First-principles data

compound & symmetry & theory & log moment slope with log volume & hydrostatic bulk modulus [GPa] \\
\hline
Ga$_4$In$_3$Sr$_{11}$ & Fm$\bar{3}$m & DFT (r2SCAN) & 1.52 & 26.4 \\
YbOs2Si2 & I4/mmm & DFT (r2SCAN) & -0.43 & 162 \\
La$_9$Mg$_2$Sc & P4/mmm & DFT (r2SCAN) & 8.93 & 28.3 \\
Co$_2$Pd$_3$ & R$\bar{3}$m & DFT (r2SCAN) & 0.08 & 176 \\
Hf$_5$ScSi$_4$ & P4/m & DFT (r2SCAN) & -3.21 & 140 \\
AgMnTe$_2$ & P2$_1$/m & r2SCAN+rVV10 & 0.40 & 37.9 \\
EuHg$_3$ & P6$_3$/mmc & DFT (r2SCAN) & 0.01 & 41.6 \\
Mn$_3$Pd$_4$Pt & Cmmm & DFT (r2SCAN) & 0.36 & 156 \\
Cu$_2$PtSc$_8$ & C2/m & DFT (r2SCAN) & 0.24 & 78.3 \\
Nb$_2$O$_{12}$P$_3$ & C2/c & DFT (r2SCAN) & 0.41 & 69.4 \\
Zr2NbMn9 & R-3m & DFT (r2SCAN) & 1.26 & 82.8 \\
CrFe$_2$Ni & I4/mmm & DFT (r2SCAN) & 1.00 & 155 \\